| Formula | Symmetry | Functional | Plasma frequency [eV] | Rms Fermi velocity [×10⁵ m/s] | Resistivity times mean free path [×10⁻¹⁶ Ω m²] | Lowest plasma frequency [eV] | Highest plasma frequency [eV] | Resistivity times mean free path along best axis [×10⁻¹⁶ Ω m²] |
|---|---|---|---|---|---|---|---|---|
| Mg2IrZn6 | P42/mnm | r2SCAN | 5.52 | 8.07 | 13.7 | 5.25 | 6.03 | 12.1 |
| Sc2Zn4Al3 | Cmce, #64 | r2SCAN | 3.90 | 4.09 | 14.5 | 2.98 | 4.66 | 10.4 |